We ran r2SCAN on AlNi3Ca2Si4 (P-4m2, No. 115) and found that its nearest neighbours (Ni–Si) is 2.31 Å, its nearest neighbours (Al–Si) is 2.47 Å and its nearest neighbours (Ca–Si) is 3.01 Å. When MnMoW2B4 (Pmm2, No. 25) is calculated with r2SCAN, the nearest neighbours (B–B) is 1.84 Å, the nearest neighbours (Mn–B) is 2.23 Å, the nearest neighbours (W–B) is 2.29 Å and the nearest neighbours (Mo–B) is 2.31 Å. We ran r2SCAN on NiNbAs2 (Pnma, No. 62) and found that its nearest neighbours (Ni–As) is 2.37 Å and its nearest neighbours (Nb–As) is 2.62 Å. We ran r2SCAN on Sn2RhNiLa (P4/nmm, No. 129) and found that its nearest neighbours (Ni–Sn) is 2.56 Å, its nearest neighbours (Rh–Sn) is 2.60 Å and its nearest neighbours (La–Ni) is 3.35 Å. When CuY2S (Cmcm, No. 63) is calculated with r2SCAN, the nearest neighbours (Cu–Cu) is 2.58 Å and the nearest neighbours (Y–S) is 2.74 Å. When Ag6YCa (Pm-3, No. 200) is calculated with r2SCAN, the nearest neighbours (Ag–Ag) is 2.72 Å, the nearest neighbours (Ca–Ag) is 3.05 Å and the nearest neighbours (Y–Ag) is 3.05 Å. We ran r2SCAN on Sc6C2S (P-31m) and found that its nearest neighbours (Sc–C) is 2.29 Å and its nearest neighbours (Sc–S) is 2.52 Å. We ran r2SCAN+rVV10 on Cs2CdNp3S8 (Cm) and found that its nearest neighbours (Cd–S) is 2.61 Å, its nearest neighbours (Np–S) is 2.67 Å and its nearest neighbours (Cs–S) is 3.31 Å. We ran r2SCAN+rVV10 on HgH4Se (P-1, No. 2) and found that its nearest neighbours (H–H) is 0.74 Å and its nearest neighbours (Hg–Se) is 2.70 Å. When C16H40As2N2Se6 (P-1, No. 2) is calculated with r2SCAN+rVV10, the nearest neighbours (C–H) is 1.09 Å, the nearest neighbours (C–N) is 1.51 Å, the nearest neighbours (As–Se) is 2.30 Å and the nearest neighbours (Se–Se) is 2.36 Å. We ran r2SCAN on UNiRbS4 (P2_1/m, No. 11) and found that its nearest neighbours (Ni–S) is 2.17 Å, its nearest neighbours (U–S) is 2.59 Å and its nearest neighbours (Rb–S) is 3.29 Å. When ZnMgBa2 (P4/mmm, No. 123) is calculated with r2SCAN, the nearest neighbours (Ba–Mg) is 3.66 Å and the nearest neighbours (Ba–Zn) is 3.66 Å.